Simulation summary

Formula, Space group, System, Theory, Calculated bandgap energy [eV]
SiOF2, Pbcm, -, HSE, 8.57
C10H16O5, P1, 2 GPa, HSE06+D3(BJ), 7.29
FO3Ti2, Pmn21, -, HSE, 0.00
La-Mg-Ru compound LaMgRu, P-62m, -, r²SCAN, 0.00